Compound	Symmetry	Case	Method	Remark	Result
Mn₃Fe₂O₈	Pmn2₁, orthorhombic	-	r²SCAN+U	-	shortest Mn–O bond length 1.88 Å; shortest Fe–O bond length 1.90 Å
K₂GaBiO₄	P2/m, monoclinic	-	PBEsol	-	mean clamped-ion dielectric constant 4.784; mean long-wavelength refractive index 2.187
Hf₂NbSnS₈	P2/m, monoclinic	-1% uniaxial strain parallel to [001]	rVV10	-	density of electronic states g(E) within roughly 0.4 eV on either side of the Fermi level 0.280 states/eV per atom; E_strain 0.798 meV per atom; uniaxial normal stress (compression negative) -1.067 GPa
Pd₆InSb	P4/mmm, tetragonal	neutral indium antisite on the antimony site (In_Sb), 32-atom supercell	r²SCAN+SOC	-	density of electronic states g(E) within roughly 0.4 eV on either side of the Fermi level 0.546 states/eV per atom
LiPbGaF₆	P312, trigonal	-	r²SCAN shifted to the HSE06 gap	-	lowest photon energy with direct absorption coefficient α_dir ≥ 1 μm⁻¹ 6.69 eV; calculated offset of the absorption onset above the band gap 0.23 eV; lowest photon energy with direct absorption coefficient α_dir ≥ 10 μm⁻¹ 6.76 eV; absorption coefficient at 589 nm from direct transitions 0.00 per μm; maximum theoretical PV efficiency for a 0.5-micrometer-thick absorber (direct absorption only) 0.0 %
film of MgB₉N(0001) on BeO(0001)A	-	-	r²SCAN+rVV10	-	ideal work of separation 2.23 J/m2; minimum interfacial distance 1.56 Å; interface dipole barrier 0.24 eV
C14H14CoN2O4	P-1	-	r²SCAN+rVV10	-	n(N 2p) per atom summed over filled states 3.4; N 2p-band center vs. VBM (occupied states) -5.42 eV; n(H 1s) per atom summed over filled states 0.6; H 1s-band center vs. VBM (occupied states) -6.58 eV; n(Co 3d) per atom summed over filled states 7.2; Co 3d-band center vs. VBM (occupied states) -1.86 eV
delta-Lu₆UO₁₂	-	T = 600 K	r2SCAN	-	a-axis lattice thermal conductivity 2.4 W/(m·K); κ_L,b 2.4 W/(m·K); LTC along the c-axis 3.2 W/(m·K)
SrCa₂N₂	P3̄m1, trigonal	-	HSE06	-	high-frequency relative permittivity 5.16; index of refraction (n) 2.27; optical anisotropy Δn 0.069; electronic zero-frequency reflectivity R(0) 0.151; high-frequency polarizability α_∞ 12.8 Å³ per formula unit
TiNbO₄	C2/m, monoclinic	-	r²SCAN+U	-	bulk modulus K 166 GPa
Bi₂In₄S₉	P3̄c1, trigonal	fluorine replacing sulfur (F_S), Wyckoff site 12g, x = 0.03, y = 0.38, z = 0.92, growth conditions minimizing the defect's E_form	r²SCAN with HSE06 band edges	further charges may be stable	formation energy (charge +1, Fermi level at VBM) -0.90 eV; formation energy (charge -1, Fermi level at VBM) 2.79 eV
Nb₃SI₇	P2₁/c, monoclinic	-	r²SCAN+rVV10	-	energy above the convex hull 12 meV per atom; cohesive energy 3.81 eV per atom; theoretical density 5.26 g/cm³; DFT+SOC formation energy -0.748 eV per atom
MgMnO₂	Fd3̄m, cubic	-	r²SCAN+U	-	energy above the convex hull 19 meV per atom; theoretical density 4.55 g/cm³
YBiSe3	R3m	-	HSE06+SOC	-	effective mass of electrons 0.47 m_0
Mn₃Co₄Ga	I4/mmm, tetragonal	-	r2SCAN	-	ε_1 at 633 nm 18
C₇H₆AgN₅	P2₁/c, monoclinic	-	r²SCAN+rVV10	-	calculated E_gap 3.07 eV
α-ThSi2-type LaSi₂	-	lanthanum 3d core state, reference: fcc lanthanum, in space group 225	r2SCAN	-	initial-state BE shift -0.24 eV
Cs₃TcF₇	P4/mbm, tetragonal	-	r²SCAN shifted to the HSE06 gap	-	lowest photon energy with direct absorption coefficient α_dir ≥ 1 μm⁻¹ 5.87 eV; calculated offset of the absorption onset above the band gap 1.39 eV; lowest photon energy with direct absorption coefficient α_dir ≥ 10 μm⁻¹ 7.41 eV; absorption coefficient at 589 nm from direct transitions 0.00 per μm; maximum theoretical PV efficiency for a 0.5-micrometer-thick absorber (direct absorption only) 0.0 %
Ba₂EuSb₂	P3̄m1, trigonal	-	PET-OMat-S (machine-learned potential)	-	V/N 42.6 A^3/atom
moganite (SiO₂)	C2/c, monoclinic	nitrogen replacing oxygen (N_O), crystallographic site 8f, atomic coordinates (0.21, 0.43, 0.69)	r²SCAN with HSE06 band edges	-	number of unpaired electrons (q = +1) 2; number of unpaired electrons (q = 0) 1; number of unpaired electrons (q = -1) 0.00
Mg₂PN₃	Cmc2₁, orthorhombic	-	HSE06+BSE	-	ground-state direct-exciton binding energy 0.571 eV; index of refraction at 589 nm (excitons included) 2.091
CuSb₂Xe₂F₁₆	P2₁/c, monoclinic	-	r²SCAN+U+rVV10	-	energy above the convex hull 1 meV per atom; theoretical density 4.16 g/cm³; DFT+SOC formation energy -1.884 eV per atom
Yb₂(CN₂)₃	R3̄c, rhombohedral	-	HSE06	-	calculated E_gap 3.31 eV
HfO₂(011) [Pbca] contacted by WN(0001)	-	-	r²SCAN+rVV10 with HSE06 band edges	this method failed a lab check: a barrier's change between two metals on one substrate	n-type Schottky barrier height 1.30 eV; p-type Schottky barrier height 4.71 eV